{"formula": "TiMn₃Se₆", "sg": "R3, No. 146", "xc": "DFT-r2SCAN", "unit cell volume (hexagonal axes, 30 atoms) [Å³]": 640.8}
{"formula": "NbPtGe", "sg": "Pnma", "xc": "MACE-MPA-0 (machine-learned potential)", "unit cell volume (Z = 4) [Å³]": 192.2}